Calculated properties

Formula	Symmetry	Functional	Remark	Result
VCrMoMn3	I4/mmm	r2SCAN	doubtful: the cells may be in different spin or electronic states, so their differences needn't come from the stated change	cell volume V (24 atoms) 348.2 Å³
NaAgC2	P4/mmm	HSE06	-	cell volume V (Z = 1) 76.22 Å³
CsBrF2	R-3m	AM05	-	cell volume V (hexagonal axes) 390.6 Å³; number of atoms in the cell 12
TaNbO5	P2_1/m	MACE-MPA-0 (machine-learned potential)	-	cell volume V 202.2 Å³; number of atoms in the cell 14; volume per atom 14.44 Å³
Cs2KCeCl6	Fm-3m	r2SCAN+U	-	cell volume V 1492 Å³; number of atoms in the cell 40
Cs2BaBr4	Cc	r2SCAN+rVV10	-	cell volume V 1075 Å³; number of atoms in the cell 28
Au3Sb2	Ibam	PBEsol	-	cell volume V 439.5 Å³; number of formula units Z 4; volume per atom 21.98 Å³
HfFeRhTl	F-43m	SCAN	-	cell volume V 254.8 Å³; number of formula units Z 4
YPt4Si2	P4_2/mnm	PBE	-	cell volume V 234.2 Å³; number of atoms in the cell 14
InSc2Hf	P4/mmm	PET-MAD-S 1.6 (machine-learned potential)	doubtful: it relaxed to a cell whose proportions differ from the given one's by over 8%	cell volume V (Z = 1) 90.94 Å³; volume per atom 22.73 Å³
Zn7BeFe4(PO4)8	P1	r2SCAN+U	-	cell volume V (Z = 1) 617.2 Å³; volume per atom 11.87 Å³
TiGeRuO6	Pc	r2SCAN	-	cell volume V (72 atoms) 722.9 Å³
Ca2AgCd	P4/mmm	r2SCAN	-	cell volume V (4 atoms) 105.7 Å³
Al3InP2As2	Fmm2	SevenNet-l3i5 (machine-learned potential)	-	cell volume V 750.3 Å³; number of formula units Z 4
FeNiGe	P-62m	PBEsol	-	cell volume V 108.5 Å³; number of atoms in the cell 9
GeHfO3	R3m	PBEsol	-	cell volume V (hexagonal axes, Z = 3) 209.2 Å³
Rb2TaBr6	Fm-3m	LDA	-	cell volume V (36 atoms) 1051 Å³
Mg6Ga2N	Fm-3m	AM05	-	cell volume V 631.9 Å³; number of formula units Z 4
MgZnSnO4	Imma	PBE	-	cell volume V (28 atoms) 331.1 Å³
FeCo3	C2/m	r2SCAN	-	cell volume V (Z = 4) 178.9 Å³
TiNbMo3	R3m	vdW-DF-cx	-	cell volume V (hexagonal axes, Z = 3) 237.3 Å³
NbMnN	I4_1md	PBEsol	-	cell volume V (12 atoms) 136.2 Å³
diindium trisulfide	C2/c	PBEsol	-	cell volume V 454.3 Å³; number of formula units Z 4
YSH	P6_3/mmc	PBEsol	-	cell volume V 87.50 Å³; number of formula units Z 2
BaZn3(NH2)3ClF4	P1	r2SCAN	-	cell volume V (Z = 1) 253.6 Å³
KAgTe	P63/mmc	LAK	-	cell volume V (Z = 2) 200.1 Å³
B3 aluminum monophosphide	-	r2SCAN+rVV10	-	cell volume V 163.7 Å³; number of atoms in the cell 8
rock salt hafnium(III) nitride	-	PBE	-	cell volume V 94.06 Å³; number of formula units Z 4
Ni7Ge4	Imm2	r2SCAN	-	cell volume V 264.9 Å³; number of atoms in the cell 22
TiTaGe2	R-3m	PBEsol	-	cell volume V (hexagonal axes, Z = 3) 205.7 Å³; volume per atom 17.14 Å³
gamma-tricalcium orthophosphate	-	HSEsol	-	cell volume V (hexagonal axes, Z = 3) 433.7 Å³; volume per atom 11.12 Å³
Ti5MoCu4	P4/mmm	MACE-MPA-0 (machine-learned potential)	-	cell volume V (10 atoms) 148.4 Å³